First-principles data

ZrTe3 on Ge(001) by r2SCAN -> specific interfacial energy 0.57 J/m2
AlGaN2(000-1) with a zirconium nitride overlayer by r2SCAN -> specific interfacial energy 0.80 J/m2
Be on Ge(110) by r2SCAN -> specific interfacial energy 1.66 J/m2
silicon(001) with a zirconium disilicide overlayer, with Ca segregation by r2SCAN -> specific interfacial energy 0.70 J/m2